According to r²SCAN+U, MnSO4 (space group Pnma) has a second-order elastic constant C11 of 154 GPa, a second-order elastic constant C12 of 56.8 GPa, a second-order elastic constant C13 of 59.1 GPa, a second-order elastic constant C22 of 99.7 GPa, a second-order elastic constant C23 of 37.9 GPa and a second-order elastic constant C33 of 94.8 GPa.

At the r²SCAN+rVV10 level, InLaCa2Se4 (space group P2/m) shows a second-order elastic constant C46 of 15.4 GPa.

At the r2SCAN level, InCu2Ge (space group P21/m) shows a second-order elastic constant C44 of 47.3 GPa, a second-order elastic constant C55 of 14.9 GPa, a second-order elastic constant C66 of 61.7 GPa, a second-order elastic constant C15 of 2.2 GPa, a second-order elastic constant C25 of -5.2 GPa and a second-order elastic constant C35 of -20.5 GPa.

According to r2SCAN, AlGaCu2S4 (space group I-42m) has a second-order elastic constant C11 of 121 GPa, a second-order elastic constant C12 of 76.5 GPa, a second-order elastic constant C13 of 70.7 GPa, a second-order elastic constant C33 of 118 GPa, a second-order elastic constant C44 of 51.4 GPa and a second-order elastic constant C66 of 55.8 GPa.

According to r2SCAN, Fe2Y7Te2 (space group Imm2) has a second-order elastic constant C11 of 92.1 GPa, a second-order elastic constant C12 of 39.5 GPa, a second-order elastic constant C13 of 38.5 GPa, a second-order elastic constant C22 of 98.3 GPa, a second-order elastic constant C23 of 37.3 GPa and a second-order elastic constant C33 of 92.5 GPa.

At the r2SCAN level, RhVNb6 (space group I4/mmm) shows a second-order elastic constant C11 of 247 GPa, a second-order elastic constant C12 of 154 GPa, a second-order elastic constant C13 of 135 GPa, a second-order elastic constant C33 of 305 GPa, a second-order elastic constant C44 of 51.4 GPa and a second-order elastic constant C66 of 84.4 GPa.

According to r²SCAN+rVV10, Sr6Te5 (space group C2/m) has a second-order elastic constant C46 of 6.8 GPa.

At the r2SCAN level, Sc4Ni2InSi4 (space group C2/m) shows a second-order elastic constant C44 of 95.1 GPa, a second-order elastic constant C55 of 62.1 GPa, a second-order elastic constant C66 of 87.1 GPa, a second-order elastic constant C15 of -13.4 GPa, a second-order elastic constant C25 of 5.3 GPa and a second-order elastic constant C35 of 11.3 GPa.

According to r²SCAN+rVV10, C18H20Cd2N10O12 (space group P-1) has a second-order elastic constant C24 of 7.6 GPa, a second-order elastic constant C25 of -6.3 GPa, a second-order elastic constant C26 of 12.2 GPa, a second-order elastic constant C34 of 5.5 GPa, a second-order elastic constant C35 of -9.2 GPa and a second-order elastic constant C36 of -0.5 GPa.

At the r2SCAN level, Rh4Si3Sb (space group Pm) shows a second-order elastic constant C11 of 356 GPa, a second-order elastic constant C12 of 123 GPa, a second-order elastic constant C13 of 122 GPa, a second-order elastic constant C22 of 230 GPa, a second-order elastic constant C23 of 149 GPa and a second-order elastic constant C33 of 279 GPa.

According to r2SCAN, AuO (space group P21/c) has a second-order elastic constant C11 of 151 GPa, a second-order elastic constant C12 of 89.4 GPa, a second-order elastic constant C13 of 94.0 GPa, a second-order elastic constant C22 of 80.9 GPa, a second-order elastic constant C23 of 70.8 GPa and a second-order elastic constant C33 of 179 GPa.

According to r2SCAN, Pt3Pd4Mn2 (space group C2/m) has a second-order elastic constant C11 of 275 GPa, a second-order elastic constant C12 of 168 GPa, a second-order elastic constant C13 of 126 GPa, a second-order elastic constant C22 of 237 GPa, a second-order elastic constant C23 of 156 GPa and a second-order elastic constant C33 of 278 GPa.

According to r2SCAN, IrLaSiN (space group P4/nmm) has a second-order elastic constant C11 of 274 GPa, a second-order elastic constant C12 of 116 GPa, a second-order elastic constant C13 of 112 GPa, a second-order elastic constant C33 of 354 GPa, a second-order elastic constant C44 of 86.9 GPa and a second-order elastic constant C66 of 116 GPa.

According to r²SCAN+rVV10, ZnInGaTeSe3 (space group P1) has a second-order elastic constant C11 of 55.9 GPa, a second-order elastic constant C12 of 27.3 GPa, a second-order elastic constant C13 of 32.9 GPa, a second-order elastic constant C22 of 57.2 GPa, a second-order elastic constant C23 of 33.1 GPa and a second-order elastic constant C33 of 58.0 GPa.

At the r²SCAN+rVV10 level, AlPSe4 (space group C2/c) shows a second-order elastic constant C46 of -0.5 GPa.

At the r2SCAN level, Sn5F12 (space group P21/c) shows a second-order elastic constant C44 of 9.8 GPa, a second-order elastic constant C55 of 13.4 GPa, a second-order elastic constant C66 of 14.0 GPa, a second-order elastic constant C15 of 14.0 GPa, a second-order elastic constant C25 of 3.7 GPa and a second-order elastic constant C35 of -0.4 GPa.

According to r2SCAN, γ-MnP4 has a second-order elastic constant C46 of 8.6 GPa.

According to r2SCAN, LaNi2Ga3 (space group Cmcm) has a second-order elastic constant C11 of 158 GPa, a second-order elastic constant C12 of 83.6 GPa, a second-order elastic constant C13 of 68.1 GPa, a second-order elastic constant C22 of 189 GPa, a second-order elastic constant C23 of 73.1 GPa and a second-order elastic constant C33 of 195 GPa.

At the r²SCAN+rVV10 level, C9H13NO6S (space group P21) shows a second-order elastic constant C11 of 23.9 GPa, a second-order elastic constant C12 of 20.9 GPa, a second-order elastic constant C13 of 11.5 GPa, a second-order elastic constant C22 of 28.2 GPa, a second-order elastic constant C23 of 13.4 GPa and a second-order elastic constant C33 of 63.8 GPa.

At the r2SCAN level, PtPdV (space group Cmcm) shows a second-order elastic constant C11 of 381 GPa, a second-order elastic constant C12 of 127 GPa, a second-order elastic constant C13 of 115 GPa, a second-order elastic constant C22 of 318 GPa, a second-order elastic constant C23 of 152 GPa and a second-order elastic constant C33 of 353 GPa.

At the r2SCAN level, NiRaIO6 (space group P312) shows a second-order elastic constant C11 of 176 GPa, a second-order elastic constant C12 of 79.5 GPa, a second-order elastic constant C13 of 54.0 GPa, a second-order elastic constant C33 of 134 GPa, a second-order elastic constant C44 of 35.7 GPa and a second-order elastic constant C15 of -16.9 GPa.

At the r²SCAN+rVV10 level, RuLa3Te (space group Pnma) shows a second-order elastic constant C44 of 25.8 GPa, a second-order elastic constant C55 of 24.4 GPa and a second-order elastic constant C66 of 24.5 GPa.

According to r²SCAN+U, Cu2NiO4 (space group C2/m) (remark: elastically unstable) has a second-order elastic constant C44 of -124 GPa, a second-order elastic constant C55 of 28.0 GPa, a second-order elastic constant C66 of 29.8 GPa, a second-order elastic constant C15 of -10.0 GPa, a second-order elastic constant C25 of 8.4 GPa and a second-order elastic constant C35 of -20.8 GPa.

According to r2SCAN, InAlO2 (space group R-3m) has a second-order elastic constant C11 of 339 GPa, a second-order elastic constant C12 of 95.6 GPa, a second-order elastic constant C13 of 45.5 GPa, a second-order elastic constant C33 of 469 GPa, a second-order elastic constant C44 of 59.7 GPa and a second-order elastic constant C14 of 5.7 GPa.

At the r2SCAN level, Ta5Fe (space group C2/m) shows a second-order elastic constant C46 of 1.8 GPa.

At the r²SCAN+U level, Ta2CrBa3O9 (space group C2/m) shows a second-order elastic constant C46 of 6.7 GPa.

At the r²SCAN+rVV10 level, InHgCuTe3 (space group Cm) shows a second-order elastic constant C44 of 22.6 GPa, a second-order elastic constant C55 of 19.8 GPa, a second-order elastic constant C66 of 13.5 GPa, a second-order elastic constant C15 of -2.4 GPa, a second-order elastic constant C25 of -6.4 GPa and a second-order elastic constant C35 of 8.2 GPa.

At the r2SCAN level, PtSnSe (space group P213) shows a second-order elastic constant C11 of 215 GPa, a second-order elastic constant C12 of 67.3 GPa and a second-order elastic constant C44 of 53.8 GPa.

At the r2SCAN level, AlAg3Sr2 (space group Cm) shows a second-order elastic constant C11 of 64.9 GPa, a second-order elastic constant C12 of 37.5 GPa, a second-order elastic constant C13 of 25.9 GPa, a second-order elastic constant C22 of 73.7 GPa, a second-order elastic constant C23 of 38.9 GPa and a second-order elastic constant C33 of 66.5 GPa.

At the r2SCAN level, Fe2ScLaGe2C (space group Cm) shows a second-order elastic constant C44 of 74.8 GPa, a second-order elastic constant C55 of 48.4 GPa, a second-order elastic constant C66 of 51.8 GPa, a second-order elastic constant C15 of 11.3 GPa, a second-order elastic constant C25 of 7.6 GPa and a second-order elastic constant C35 of -17.0 GPa.

According to r²SCAN+rVV10, SnN2F4 (space group P-1) has a second-order elastic constant C44 of 1.9 GPa, a second-order elastic constant C55 of 4.2 GPa, a second-order elastic constant C66 of 19.3 GPa, a second-order elastic constant C14 of 0.2 GPa, a second-order elastic constant C15 of -0.4 GPa and a second-order elastic constant C16 of -0.5 GPa.

At the r2SCAN level, Nd(IO3)3 (space group P21/c) shows a second-order elastic constant C46 of 4.3 GPa.